{"compound": "Sc0.492Y0.508N", "space_group": "Fm-3m, no. 225", "system": "random-alloy phase", "method": "r2SCAN", "E_mix [meV per atom]": 66.1, "Ω (regular solution model) [eV per shared site]": 0.529, "calculated density [g/cm^3]": 5.16, "departure of the cell volume from Vegard's law (positive if larger) [%]": 0.8}
{"compound": "(Sr0.875Ca0.125)2SiO4", "space_group": "P2_1/c, no. 14", "system": "random-alloy phase", "method": "r2SCAN", "E_mix [meV per atom]": 4.4, "Ω (regular solution model) [eV per shared site]": 0.140, "calculated density [g/cm^3]": 4.40, "departure of the cell volume from Vegard's law (positive if larger) [%]": 0.2}